## monoclinic AsP5 in Cm, N_P, Wyckoff site 2a, (x, y, z) = (0.6, 0, 0.7), atomic chemical potentials minimizing the defect formation energy
r²SCAN+rVV10 with HSE06 band edges results
energy of formation for net charge 0 with the electron chemical potential at the VBM: 1.91 eV
energy of formation for net charge -1 with the electron chemical potential at the VBM: 2.81 eV
energy of formation for net charge -2 with the electron chemical potential at the VBM: 3.49 eV

## Mo2Zn, (10-10)-oriented film, slab thickness ca. 12 Å, Miller indices {211} in the underlying cubic lattice, W substitution at the outermost Mo positions
WC results
work function: 4.2 eV

## tetragonal AgCd2GaSe4 in I-42m, V_Ga, at the chemical potential limit most favorable to the defect
r²SCAN+rVV10 with HSE06 band edges results
remark: further charges may be stable
energy of formation for net charge +3 with the electron chemical potential at the VBM: 2.06 eV
energy of formation for net charge +2 with the electron chemical potential at the VBM: 1.93 eV
energy of formation for net charge +1 with the electron chemical potential at the VBM: 2.11 eV
energy of formation for net charge 0 with the electron chemical potential at the VBM: 2.23 eV
energy of formation for net charge -1 with the electron chemical potential at the VBM: 3.02 eV
energy of formation for net charge -2 with the electron chemical potential at the VBM: 3.97 eV

## cubic Mg3AgIn in Pm-3m
r²SCAN results
N(EF): 0.29 per eV per atom

## orthorhombic NaBi3O4Cl2 in Amm2
r²SCAN results
number of electrons in occupied 6s states per Bi atom: 1.7
barycentre of the filled part of the Bi 6s band referenced to the valence band edge Ev: -8.02 eV
number of electrons in occupied 6p states per Bi atom: 1.4
barycentre of the filled part of the Bi 6p band referenced to the valence band edge Ev: -3.07 eV
number of electrons in occupied 2p states per O atom: 5.0
barycentre of the filled part of the O 2p band referenced to the valence band edge Ev: -2.17 eV

## Cd2SnGeP4 in I-4, at 300 K
r²SCAN results
median mean free path of heat carriers: 330 nm
median vg of heat-carrying phonons: 2.4 km s⁻¹
median heat-carrier lifetime: 120 ps

## cubic Cu3AsS4 in P-43m
r²SCAN + SOC results
remark: The undoped crystal's own electrons and holes change the coefficient by 10 μV/K or more up to 10²¹ per cm³ at 300 K, up to 10²¹ at 600 K and up to 10²¹ at 900 K, and the second set's often at heavier doping and lower temperature too. Those values hang on the overlap, and on giving electrons and holes the same relaxation time. r2SCAN can close a real gap. HSE06 gives these bands no gap
Seebeck coefficient at zero doping and T = 300 K: 22 μV K⁻¹
Seebeck coefficient at zero doping and T = 600 K: 38 μV K⁻¹
Seebeck coefficient at zero doping and T = 900 K: 43 μV K⁻¹

## trigonal MgPd3In2 in P-3m1
r²SCAN results
N(EF): 0.33 per eV per atom

## a-Ge35As30S35
r²SCAN+rVV10 results
remark: a learned potential made the glass
phonon heat capacity Cv(500 K) in the harmonic approximation: 0.409 kJ/(kg K)
phonon heat capacity Cv(600 K) in the harmonic approximation: 0.413 kJ/(kg K)

## tetragonal Co2RhIr in P4mm
r²SCAN results
Co 3d PDOS at EF (states/eV/Co atom): 1.13
Rh 4d PDOS at EF (states/eV/Rh atom): 0.93
Ir 5d PDOS at EF (states/eV/Ir atom): 0.89

## orthorhombic LaHP2O7·3H2O in Aea2
r²SCAN+rVV10 results
electron effective mass parallel to the layers: 12 m_0
me* (DOS): 4.9 m_0
NC (300 K): 2.7e+20 per cm³
energy difference between the first and second conduction bands: 0.00 eV
mh: 2.8 m_0
in-plane hole effective mass: 1.9 m_0

## Hf4Ni2S in C2/m
r²SCAN results
unscreened free-electron (Drude) plasma energy: 3.34 eV
lowest bare plasma energy over all polarisations: 2.42 eV
lowest plasmon energy: 18.60 eV
plasmonic quality factor −ε1/ε2 at 633 nm: 0.06
solar energy absorption of an opaque layer: 45 %
visible light transmittance of a 10 nm film: 28 %

## monoclinic Na4MgH6 in Cc
r²SCAN results
electron m* at 19° relative to [101]: 1.2 m_0
me*[010]: 1.2 m_0
electron m* at 8° relative to [10−1]: 2.0 m_0

## orthorhombic RhTl3 in Pnma
r²SCAN results
formation energy per atom: 0.0 eV/atom

## tetragonal Cs2CuAuI6 in I4/mmm
r²SCAN+rVV10 results
shear modulus of elasticity: 7.9 GPa
Young's modulus: 20.3 GPa
Poisson's coefficient ν: 0.28
volumetric mass density: 5.48 g cm⁻³
incompressibility K: 15.5 GPa
universal elastic anisotropy index: 0.81

## tetragonal NbCo2B2 in I4/mmm
r²SCAN results
free-carrier plasma frequency: 5.44 eV
root-mean-square Fermi velocity: 4.46 ×10⁵ m/s
product of electrical resistivity ρ and carrier mean free path λ: 8.03 ×10⁻¹⁶ Ω m²
ωp,min: 4.40 eV
maximum plasma frequency: 7.08 eV
resistivity–mean free path product along the best axis: 5.29 ×10⁻¹⁶ Ω m²